Computed values

Within r2SCAN+rVV10, C20H16Cl6N4O4 (P-1) is found to have an effective electron mass at 12° to the b* axis of 1.8 mₑ and an electron effective mass along a direction 6° from [100] of 2.7 mₑ.
Within r2SCAN+rVV10, CsYbS₂ (cesium ytterbium sulfide) (No. 194) is found to have a cell volume per atom of 27.9 Å³/atom.
the crystalline Mo₃ZrN₄/a-Al₂O₃ interface, interfacial oxygen 2 nm⁻² was studied in r²SCAN (remark: a learned potential made the glass), where its Φm of the separated electrode equals 4.783 eV and its W_sep (unrelaxed) equals 3.189 J m-2.
Mg₃IrAl₃Si₂ (magnesium iridium aluminum silicide) (No. 189) was studied in r²SCAN, where its reflectivity for light of wavelength 450 nm equals 45 %, its reflectivity for light of wavelength 550 nm equals 55 %, its reflectivity for light of wavelength 633 nm equals 50 % and its reflectivity for light of wavelength 650 nm equals 48 %.
Within r2SCAN with HSE06 band edges, P-site As in calcium monophosphide (No. 189) (Wyckoff position 4h (1/3, 2/3, 0.2)) is found to have a trap level Et − Ev (0/-) of 0.97 eV and a trap depth Ec − Et (0/-) of 0.03 eV.
La₃YO₆ (lanthanum yttrium oxide) (No. 148) was studied in r²SCAN, where its Bader volume averaged over La sites equals 20.0 Å3, its Bader volume averaged over Y sites equals 12.7 Å3 and its Bader volume averaged over O sites equals 17.1 Å3.
Within r2SCAN+U+rVV10, Cu₃Te₂O₆Cl₂ (No. 12) is found to have an E_f of -0.96 eV atom⁻¹.
Y₃Ir₂Pd intermetallic (No. 65) was studied in r²SCAN, where its absorption cross section per unit volume of a small sphere in water from 400 to 700 nm equals 25 μm²/μm³ and its absorption cross section per unit volume of a small sphere in water from 700 to 1350 nm equals 5.4 μm²/μm³.
Within r2SCAN+SOC, a neutral Zr vacancy (site 2 of 2) in Hf4Zr3C7 (R-3m) (42-atom cell) is found to have a density of states N(E) averaged over approximately EF ± 0.4 eV of 0.257 states/eV per atom.
O-site F in GaLiSi₂O₆ clinopyroxene (No. 15) (at (0.13, 0.26, 0.67), Wyckoff 8f) was studied in r2SCAN with HSE06 band edges (remark: The perfect crystal gains by a distortion that a defect or a carrier set off in another calculation, so it is probably unstable at 0 K, and these numbers are for the undistorted form), where its zero-phonon line energy E_ZPL for capture of a hole by the defect with charge 0 equals 5.15 eV, its relaxation energy E_rel (hole capture, initial charge 0) equals 1.99 eV, its average vibrational quantum for hole capture by a center of charge 0 equals 63 meV, its Huang–Rhys factor S (lower bound, hole capture, q = 0) equals 31.7, its classical activation energy for non-radiative capture of a hole by the defect with charge 0 equals 1.25 eV and its photoluminescence peak energy for radiative recombination of a valence-band hole with the defect in charge state 0 equals 3.16 eV.
cubic perovskite NiAgF₃ was studied in r2SCAN+U, where its EFG tensor eigenvalue Vzz for Ag equals 0.00 ×10²¹ V/m², its EFG tensor eigenvalue Vzz for Ni equals 0.00 ×10²¹ V/m², its EFG tensor eigenvalue Vzz for F equals 8.61 ×10²¹ V/m² and its η of the EFG at F equals 0.00.
Within r2SCAN+U, BiMoO₄ (bismuth molybdenum oxide) (No. 30) is found to have an absolute local spin moment on Mo including SOC of 0.47 Bohr magnetons.
Within r²SCAN, NaHfO₅P (No. 15) is found to have a me* at 7° from c of 0.89 mₑ, an electron effective mass along b of 1.4 mₑ and an electron eff. mass (7° off the (100) normal) of 2.0 mₑ.
Within r2SCAN+U, nickelous sulfate (No. 62) is found to have a S quadrupolar coupling constant CQ (absolute value) of 1.97 MHz and a highest ν_NQR(S) of 0.994 MHz.
Ta2Pt2S6TeSe (Cm) was studied in PBEsol, where its cell volume per atom equals 19.7 Å³/atom.
Within r²SCAN, platinum(IV) pyrophosphate (No. 14) (absolute temperature 300 K) is found to have an upper cut-off frequency enclosing 50% of the integrated spectral thermal conductivity κ(ω) for 100 nm grains of 68 cm^-1 and an upper cut-off frequency enclosing 90% of the integrated spectral thermal conductivity κ(ω) for 100 nm grains of 173 cm^-1.
Within r2SCAN-L, CaNiO₂ (calcium nickel oxide) (No. 123) (remark: doubtful) is found to have an average Fermi velocity of 2.337 10⁵ m/s and a maximum site-projected spin moment of 0.322 Bohr magnetons.
Ba₄Pt₃O₉ (barium platinum oxide) (No. 1) was studied in a search for surface states (r2SCAN) (remark: may differ on a face or cut of like energy; a learned potential puts a cut that couldn't be used 0.39 J/m² lower), where its calculated energy range of the band gap covered by surface states equals 2.18 eV.
Ga substituting for Be in Be2Ge2P3As (C2) (1 in 8) was studied in HSE06, where its calculated largest Eg near the Fermi energy equals 1.391 eV and its calculated highest occupied to lowest unoccupied eigenvalue gap equals 0.000 eV.
Within r2SCAN with spin–orbit coupling, MnCo₂GaC (manganese cobalt gallium carbide) (No. 123) is found to have a m_orb(Co) for M ∥ [1 1̄ 0] of 0.058 Bohr magnetons.
Within r2SCAN+rVV10, Rb₃Ac₂PuTe₆ (rubidium actinium plutonium telluride) (No. 12) is found to have a per-atom electron population of the occupied Pu(5f) states of 5.3, an occupied Pu 5f band center relative to the valence band maximum of -0.62 eV, a per-atom electron population of the occupied Te(5s) states of 1.7, an occupied Te 5s band center relative to the valence band maximum of -9.87 eV, a per-atom electron population of the occupied Te(5p) states of 4.7 and an occupied Te 5p band center relative to the valence band maximum of -1.53 eV.
Within r²SCAN, CrFe₁₁Si₄ (chromium iron silicide) (No. 166) is found to have a largest sphere-integrated spin magnetic moment of 2.70 Bohr magnetons.
Within r²SCAN, BaMgAgAl₂ intermetallic (No. 44) is found to have an absorption cross section per unit volume of a small sphere in water from 400 to 700 nm of 18 μm²/μm³ and an absorption cross section per unit volume of a small sphere in water from 700 to 1350 nm of 6.0 μm²/μm³.
KCa₂BiO₅ (potassium calcium bismuth oxide) (No. 71) was studied in MACE-MPA-0 (machine-learned potential), where its cell volume per atom equals 16.2 Å³/atom.
Within r2SCAN+U, FeVO₃ (iron vanadium oxide) (No. 14) is found to have a ⟨μ_spin(Fe)⟩ including induced moments of 4 Bohr magnetons and a ⟨μ_spin(V)⟩ including induced moments of 1 Bohr magnetons.
monoclinic SrAl₄O₇(100) on a tetragonal MnO₂(100) substrate was studied in r2SCAN+rVV10, where its ideal work of separation equals 0.873 J m-2, its shortest nearest-neighbor distance across the interface equals 1.89 angstrom and its dipole potential step across the interface equals -3.84 eV.
MnSrSeO₆ (No. 149) was studied in r2SCAN+U, where its one-dimensional r.m.s. amplitude of vibration of strontium atoms at 298 K equals 0.083 angstrom, its one-dimensional r.m.s. amplitude of vibration of manganese atoms at 298 K equals 0.064 angstrom, its one-dimensional r.m.s. amplitude of vibration of selenium atoms at 298 K equals 0.061 angstrom and its one-dimensional r.m.s. amplitude of vibration of oxygen atoms at 298 K equals 0.082 angstrom.
ThNiRhAl₂ intermetallic (No. 129) was studied in LDA, where its magnetization M equals 0.00 μ_B/atom.
Within HSE06, Ba₂MgIrO₆ (barium magnesium iridium oxide) (No. 225) is found to have a calculated smallest direct band-gap energy Eg,dir of 1.76 eV.
Within r²SCAN, Fe₅Co₃ intermetallic (No. 166) (remark: metallic, and in good metals electrons carry most of the heat) is found to have a bulk/shear modulus ratio of 1.70, a P-wave velocity VP of 6.65 km/s, a shear-wave speed cs of 3.82 km/s, a Debye velocity of 4.24 km/s, a Debye temp. of 561 K and a κph,min of 1.6 W/m-K.
Within r²SCAN, LaSc₃Co intermetallic (No. 221) is found to have a La 5d partial density of states at the Fermi level per eV per La atom of 1.30, a La 4f partial density of states at the Fermi level per eV per La atom of 0.14, a Sc 3d partial density of states at the Fermi level per eV per Sc atom of 0.81 and a Co 3d partial density of states at the Fermi level per eV per Co atom of 0.43.
kesterite Cu2ZnGeS4 (I-4) (+1% biaxial strain in the (100) plane) was studied in PBEsol, where its wavenumber of the lowest-lying optical phonon at the Brillouin zone centre (negative if imaginary) equals 81.17 cm^-1.